First-principles data

According to r2SCAN, Y4ZrRuRhN (space group Cc) has a shear modulus of 35 GPa and a Young's modulus of 94 GPa. According to r2SCAN+rVV10, the (221) surface of Cs2Te3 (space group Cmc21) has a surface energy of 0.26 J/m2.